Within DFT-r2SCAN, tetragonal Ba₂SrCu₃O₆ [P4/mmm] is found to have a volume of the conventional unit cell of 184.1 Å³, a number of formula units Z of 1 and a volume per atom of 15.34 Å³. Within DFT-PBE, cubic Ti₂C₃ [I-43d] is found to have a volume of the conventional unit cell (Z = 8) of 380.0 Å³. orthorhombic Ga₄AlAs₂Bi₃ [Imm2] was studied in DFT-HSE06, where its volume of the conventional unit cell equals 561.1 Å³, its number of atoms in the cell equals 20 and its volume per atom equals 28.05 Å³. Within DFT-r2SCAN, tetragonal ThSiS [P4/nmm] is found to have a volume of the conventional unit cell (6 atoms) of 132.5 Å³. tetragonal Co₄LiGaGe₂ [P4/mmm] was studied in vdW-DF3-opt2, where its volume of the conventional unit cell (8 atoms) equals 89.63 Å³. Within AM05, rhombohedral Ta₂NbN₃ [R32] is found to have a volume of the conventional unit cell (hexagonal axes, 18 atoms) of 191.9 Å³ and a volume per atom of 10.66 Å³. 3C-SiC [F-43m] was studied in AM05, where its volume of the conventional unit cell (Z = 4) equals 82.65 Å³ and its volume per atom equals 10.33 Å³. cubic SnI₄ [P-43m] was studied in r²SCAN+D3(BJ), where its volume of the conventional unit cell (5 atoms) equals 232.6 Å³. monoclinic CuAlS₂ [P2₁/c] was studied in DFT-r2SCAN, where its volume of the conventional unit cell (Z = 4) equals 274.7 Å³. NbV2Ir3 [P4/mmm] was studied in DFT-r2SCAN, where its volume of the conventional unit cell equals 86.70 Å³, its number of formula units Z equals 1 and its volume per atom equals 14.45 Å³. Within MACE-MPA-0 (machine-learned potential), monoclinic AgIn₂NiBiSb [C2] is found to have a volume of the conventional unit cell (12 atoms) of 270.9 Å³. Sr2PdO3 [Immm] was studied in DFT-PBEsol, where its volume of the conventional unit cell equals 177.4 Å³ and its number of formula units Z equals 2.